DFT results

compound & symmetry & case & theory & remark & result \\
\hline
amorphous La0.59Hf0.41O1.077N0.419 & - & - & r²SCAN+rVV10 & a learned potential made the glass & density 7.539 g/cm³; Young's modulus 102.460 GPa; mean coordination of the cations 6.129; mean bond length 2.348 Å; formation energy -3.108 eV/atom \\
YNiSi2 & No. 63 & - & r2SCAN & - & phonon-limited resistivity at 300 K along the best direction in r2SCAN, with any correction for spin-orbit coupling 14.66 μΩ cm \\
Fe3Co3Si2 & Pmmm & - & r2SCAN & - & plasma frequency 4.16 eV; rms Fermi velocity 5.21 ×10⁵ m/s; resistivity times mean free path 16.6 ×10⁻¹⁶ Ω m²; lowest plasma frequency 4.02 eV; highest plasma frequency 4.31 eV; resistivity times mean free path along best axis 15.9 ×10⁻¹⁶ Ω m² \\
SrCd4Ge3 & P4/mmm & - & r2SCAN & - & density of states within about 0.2 eV of the Fermi level 0.201 states/eV per atom \\
Mg0.625Zn0.375V2O4 & No. 88 & randomly mixed alloy & r²SCAN+U & - & mixing energy -0.4 meV/atom; interaction parameter -0.011 eV per shared site; net spin moment 0.00 μB/atom; density 4.57 g/cm³; volume above Vegard's law 0.0 % \\
Y3Mn2Sb3O14 & R-3m & - & r²SCAN+U & - & gap slope with pressure 7.8 meV/GPa; calculated gap slope with log volume -1.37 eV; calculated least direct gap slope with log volume -1.37 eV; log moment slope with log volume 0.03; hydrostatic bulk modulus 174 GPa \\
Y3IrPt2Zn3 & No. 189 & - & r2SCAN & - & absorption of a small sphere in water (400 to 700 nm) 19 μm²/μm³; absorption of a small sphere in water (700 to 1350 nm) 4.9 μm²/μm³ \\
Ni3ZnB & Pmma & - & r2SCAN & - & plasma frequency 4.25 eV; rms Fermi velocity 4.15 ×10⁵ m/s; resistivity times mean free path 12.6 ×10⁻¹⁶ Ω m²; lowest plasma frequency 3.42 eV; highest plasma frequency 5.16 eV; resistivity times mean free path along best axis 8.70 ×10⁻¹⁶ Ω m² \\
Sn(100) on Pt2Si(101) (ThH2 structure) & - & - & r²SCAN+rVV10 & - & spacing 2.15 Å \\
LaMgPt & No. 62 & - & r2SCAN & - & electrons per atom (filled shells, La 5d) 2.4; band centre from the Fermi level (filled shells, La 5d) -2.38 eV; electrons per atom (filled shells, La 4f) 0.2; band centre from the Fermi level (filled shells, La 4f) -2.05 eV; electrons per atom (filled shells, Pt 5d) 9.1; band centre from the Fermi level (filled shells, Pt 5d) -3.44 eV \\
La8Ni2Rh & No. 12 & - & r2SCAN & - & nearest neighbours (La–Rh) 2.76 Å; nearest neighbours (La–Ni) 2.88 Å \\
PtS (112) (P42/mmc) covered by KErTe2 (11-20) (R-3m) & - & - & r²SCAN+rVV10 with HSE06 band edges & 4f levels left out & valence offset (film less substrate) 0.474 eV; conduction offset (film less substrate) 0.554 eV \\
IrSb6O12 & No. 148 & - & r2SCAN & - & density 6.13 g/cm³; energy above competing phases 213 meV/atom; cohesive energy 4.18 eV/atom \\
CaIn2O4 & Fd-3m & Ca vacancy, in the growth that favours it most & r²SCAN with HSE06 band edges & - & formation energy with Fermi level at valence band top (charge +4) 1.36 eV; formation energy with Fermi level at valence band top (charge +3) 1.80 eV; formation energy with Fermi level at valence band top (charge +1) 3.69 eV; formation energy with Fermi level at valence band top (charge -1) 5.77 eV; formation energy with Fermi level at valence band top (charge -2) 7.71 eV \\
V3W3Cr2 & No. 71 & - & r2SCAN & - & states at Fermi level with spin-orbit coupling 0.56 per eV per atom; cohesive energy with spin-orbit coupling 5.45 eV/atom \\
Ni2N3O3F7 & No. 8 & - & r²SCAN+rVV10 & - & density 3.39 g/cm³; energy above competing phases 28 meV/atom; cohesive energy 3.81 eV/atom \\
Cd7SSe4Te2 & No. 166 & - & PBEsol & - & density of states within about 0.4 eV of the Fermi level 0.238 states/eV per atom \\
Li2CaSiO4 & No. 121 & at 300 K & r2SCAN & - & frequency below which heat is carried in 100 nm grains (50%) 134 cm-1; frequency below which heat is carried in 100 nm grains (90%) 381 cm-1 \\
Pt5CuZn6 & No. 65 & - & r2SCAN & - & states at Fermi level with spin-orbit coupling 0.23 per eV per atom; cohesive energy with spin-orbit coupling 3.73 eV/atom \\
Pt5Zn4Ga & No. 123 & - & r2SCAN & - & mean Bader charge (Pt) -0.71 e; mean Bader charge (Zn) 0.66 e; mean Bader charge (Ga) 0.90 e \\
MgTa2Ir3Sb3 & No. 9 & carbon dopant on an antimony site (C_Sb), site 4a at 0.25 0.25 0.26 & r²SCAN with HSE06 band edges & - & emission width at 300 K (electron capture at charge 0) 0.19 eV \\
Sr2GeS8O28 & P21/c & - & r2SCAN & - & electron effective mass 8.20 m_e \\
Sr3VSb3 & No. 62 & - & r2SCAN & - & volume 34.7 Å³/atom \\
Th5Sc3 & No. 123 & - & r2SCAN & - & shear modulus 29 GPa; Young's modulus 73 GPa \\